Calculations on L21 Ni2HfAl with BEEF-vdW yield a Ni spin moment of 0.00 Bohr magnetons.